Computed values

| Formula | Symmetry | Theory | Result |
|---|---|---|---|
| BiPtI (bismuth platinum iodide) | P4/nmm | r2SCAN+rVV10 | unit cell volume (6 atoms) 169.6 Å³ |
| cubic calcium metasilicate perovskite | - | r2SCAN+rVV10 | volume of the unit cell (5 atoms) 45.25 Å³ |
| Rb3NbS2Te2 | Fmm2 | DFT-PBEsol | volume of the unit cell 1195 Å³; number of atoms in the cell 32 |
| Hf2Nb2C3N | R3m | PET-MAD-S 1.6 (machine-learned potential) | unit cell volume (hexagonal axes, 24 atoms) 280.1 Å³ |
| Cd2Al3GaSe8 | C2 | hybrid DFT (HSE06) | unit-cell volume (28 atoms) 733.6 Å³ |
| ZrTiC2 | P4/mmm | DFT (LDA) | unit cell volume 44.59 Å³; number of formula units Z 1 |
| BaNb2O3(PO4)2 | R-3c | DFT (r2SCAN) | unit cell volume (hexagonal axes, 96 atoms) 1325 Å³; volume per atom 13.80 Å³ |
| Cs3SO4Cl | P-43m | SevenNet-l3i5 (machine-learned potential) | cell volume V (Z = 1) 249.9 Å³; volume per atom 27.77 Å³ |
| Ba3In2O4Te2 | Amm2 | r2SCAN+rVV10 | volume of the unit cell 555.5 Å³; number of atoms in the cell 22 |
| WZrSe4 (tungsten zirconium selenide) | P3m1 | vdW-DF-C09 | conventional cell volume 132.7 Å³; number of formula units Z 1 |
| monoclinic cobalt monogermanide | C2/m | DFT-PBEsol | volume of the unit cell 205.1 Å³; number of atoms in the cell 16; volume per atom 12.82 Å³ |
| InAl2NP2 | P3m1 | DFT (r2SCAN) | unit cell volume 221.7 Å³; number of formula units Z 2 |